First-principles data

[DFT-r2SCAN] SrMg4Ag5 in P4/mmm: distance between the nearest magnesium and silver atoms = 2.83 Å, distance between the nearest strontium and silver atoms = 3.35 Å
[DFT-r2SCAN] Zr3Co2Ru in No. 123: Zr 4d PDOS per atom integrated over occupied states = 3.1, occupied Zr 4d band centre relative to E_F = -2.55 eV, Co 3d PDOS per atom integrated over occupied states = 7.8, occupied Co 3d band centre relative to E_F = -2.47 eV, Ru 4d PDOS per atom integrated over occupied states = 7.4, occupied Ru 4d band centre relative to E_F = -2.74 eV
[r2SCAN with spin–orbit coupling] C6H6N4O3Pb in No. 2, hole carriers: Seebeck coefficient at 900 K and a carrier concentration of 1e+18 cm⁻³ = 778 uV/K, Seebeck coefficient at 900 K and a carrier concentration of 1e+19 cm⁻³ = 580 uV/K, Seebeck coefficient at 900 K and a carrier concentration of 1e+20 cm⁻³ = 381 uV/K, Seebeck coefficient at 900 K and a carrier concentration of 1e+21 cm⁻³ = 181 uV/K
[r2SCAN+rVV10 and r2SCAN] Ag2TeSe2S in Cc: second-order elastic constant C44 = 14.1 GPa, second-order elastic constant C55 = 9.6 GPa, second-order elastic constant C66 = 13.5 GPa, second-order elastic constant C15 = 5.0 GPa, second-order elastic constant C25 = 12.1 GPa, second-order elastic constant C35 = 13.1 GPa
[DFT-PBEsol] Zr2AlN(21-30) surface in No. 194: vacuum work function = 3.2 eV
[r2SCAN with spin–orbit coupling] ordered Ta0.25Nb0.75VO5 in No. 6, hole carriers: peak τ-scaled power factor σS²/τ at 300 K = 12 ×10¹⁰ W/(m K² s), peak τ-scaled power factor σS²/τ at 600 K = 19 ×10¹⁰ W/(m K² s), peak τ-scaled power factor σS²/τ at 900 K = 23 ×10¹⁰ W/(m K² s)
[MACE-MPA-0 (machine-learned potential)] CaSn2Te3(11-20) surface in No. 164, t_film = 4.5 Å: E_surf = 0.2 J/m²
[DFT-r2SCAN] CdP6N12H4 in No. 64: H 1s PDOS per atom integrated over occupied states = 0.4, centroid of the occupied H 1s PDOS (E_VBM = 0) = -7.35 eV
[PET-OMat-S (machine-learned potential)] Hg5S2Se2Te in I-4m2: elastic tensor component C44 = 21.04 GPa, VRH Poisson's ratio = 0.350, polycrystalline P-wave velocity = 2.864 km s⁻¹, aggregate shear-wave velocity V_S = 1.377 km s⁻¹, Debye temperature from elastic constants = 147.8 K
[DFT-r2SCAN] MoFeRuZn in No. 216: average Bader volume per Mo atom = 14.5 Å3, average Bader volume per Fe atom = 11.8 Å3, average Bader volume per Ru atom = 16.8 Å3, average Bader volume per Zn atom = 11.5 Å3
[DFT-r2SCAN] Pd9InSn2 in P4/mmm: Pd 4d PDOS per atom integrated over occupied states = 9.4, occupied Pd 4d band centre relative to E_F = -2.56 eV, In 5s PDOS per atom integrated over occupied states = 1.1, occupied In 5s band centre relative to E_F = -5.82 eV, In 5p PDOS per atom integrated over occupied states = 1.9, occupied In 5p band centre relative to E_F = -3.57 eV
[r2SCAN+U] Tl4Ni7(PO4)6 in No. 8: largest on-site spin moment (sphere-integrated) = 1.73 Bohr magnetons
[DFT-r2SCAN] Ba8RhPd5 in I-4, neutral Ba vacancy, site 8g at 0.06 0.19 0.31, Ba-rich: formation enthalpy = 1.5 eV
[r2SCAN with spin–orbit coupling] In2ThBr6 in No. 15, n-type conduction: Seebeck coefficient at 300 K and a carrier concentration of 1e+18 cm⁻³ = -653 uV/K, Seebeck coefficient at 300 K and a carrier concentration of 1e+19 cm⁻³ = -455 uV/K, Seebeck coefficient at 300 K and a carrier concentration of 1e+20 cm⁻³ = -262 uV/K, Seebeck coefficient at 300 K and a carrier concentration of 1e+21 cm⁻³ = -82 uV/K
[DFT-r2SCAN] Ti4GaSnN2 in P-6m2: Fermi-level density of states g(E_F) in the presence of SOC = 0.49 per eV per atom
[DFT-r2SCAN] Zr3Au2Al7 in No. 166: average Bader volume per Zr atom = 17.1 Å3, average Bader volume per Au atom = 27.2 Å3, average Bader volume per Al atom = 14.7 Å3
[DFT-HSE06] Mg2Pd3Sn3(11-20) surface in No. 193, t_film = 7.9 Å (remark: doubtful: it includes the strain energy of another functional's geometry): E_surf = 1.1 J/m²
[DFT-HSE06] YScCSe in No. 187: computed energy gap = 0.3 eV
[DFT-r2SCAN] CoRh3 in No. 221: atomic volume = 13 Å³/atom
[mTASK] AgCuF6 in R-3, Cd substituting for Cu, 1 in 4: net magnetic moment of the simulation cell (spin only) = 1 Bohr magnetons, maximum local spin moment = 0.967 Bohr magnetons
[DFT (LDA)] GaVO4 (gallium vanadate) in No. 82: effective mass of electrons = 2.60 mₑ
[DFT-HSE06] Cu2SiO3 in Imm2, (051) surface, ending in CuO over half a plane of O and Si, from the bulk band edges: surface IP = 6.4 eV
[DFT-r2SCAN] Na2CuRhO4 in No. 10: bulk/shear modulus ratio = 1.84, speed of longitudinal sound waves = 6.37 km s⁻¹, transverse acoustic velocity = 3.58 km s⁻¹, average elastic wave velocity v_m = 3.98 km s⁻¹, Debye temperature = 542 K, theoretical minimum κ_L = 1.6 W/m-K
[PBEsol, at the ground state's structure] orthorhombic lanthanum yttrium oxide in No. 62, site: Y: estimated depth of the Ce³⁺ 5d level below the conduction band edge = 0.79 eV